C2 Mg2 Mn1 in P-3m1, No. 164; r2SCAN+rVV10; total spin moment: 2.13 μB per formula unit
Ir1 Ni1 O4 in P2/c, No. 13; LDA; magnetic moment per formula unit: 0.21 μB
Ag1 Ir1 O4 Pd1 in Imma, No. 74; r2SCAN; total spin moment: 0.00 μB per formula unit
Ge1 Ru2 Si1 in Fm-3m, No. 225; r2SCAN; total spin moment: 0.00 μB per formula unit
Cr6 O16 S1 Sr4 in C2, No. 5; PBE+U; total spin moment per formula unit: 0.00 μB
Cl2 Cs2 Hf1 I4 in C2/m, No. 12; r2SCAN+rVV10; net magnetisation per formula unit: 0.00 μ_B
Th5GeSe4 in I4/m; r2SCAN; total magnetic moment per formula unit: 0.00 μB
I1 Pb1 Sr1 in P4/nmm, No. 129; r2SCAN+rVV10; magnetic moment: 0.00 μB/formula unit
Re2 S1 Se1 Te2 in P3m1, No. 156; r2SCAN (remark: doubtful; another spin order may be lower); net magnetic moment: 1.31 μB/formula unit
Bi2 Fe1 O6 Ru1 in C2/m, No. 12; SCAN (remark: another spin order may be lower); net magnetic moment: 5.99 μB per formula unit
Co5 Si3 in Cmmm, No. 65; r2SCAN (remark: other calculations of this phase find no net moment); total magnetic moment: 1.26 μB/formula unit
C4 Ta1 V5 in C2/m, No. 12; r2SCAN; total magnetic moment: 0.00 μB per formula unit
As1 Ba1 Cd1 Sb1 in Imm2, No. 44; r2SCAN; magnetic moment: 0.00 μB/formula unit
Ti7Ge in Pma2; r2SCAN (remark: the magnetic order is undecided); magnetic moment: 0.12 μB/formula unit
CoSb2O6 in P-31m; r2SCAN; net moment per formula unit: 0.00 μB
Ge1 O4 V1 in I-4, No. 82; MS-PBEl; total spin moment: 1.00 μB per formula unit
Al2 Pd1 V1 in P4/mmm, No. 123; r2SCAN; magnetic moment: 0.00 μB/formula unit
Co2 Ir1 Ru1 in I-4m2, No. 119; r2SCAN; total magnetic moment per formula unit: 4.09 μB
Fr3ScF6 in Fm-3m; r2SCAN; magnetic moment per formula unit: 0.00 μB
Mn2 Pt1 W1 in P4/mmm, No. 123; PBEsol+SOC (remark: another spin order may be lower); magnetic moment: 1.90 μB per formula unit
As4 Fe2 K1 Mn2 Na1 in Cmm2, No. 35; PBEsol (remark: another spin order may be lower); magnetic moment per formula unit: 5.64 μB
In1 Pt1 Sb1 in F-43m, No. 216; r2SCAN+rVV10; magnetic moment: 0.00 μB per formula unit
L21 Ru2FeSn; WC; magnetic moment: 4.10 μB per formula unit
Au1 B1 Ge2 O6 in P-1, No. 2; r2SCAN; net magnetic moment: 0.00 μB per formula unit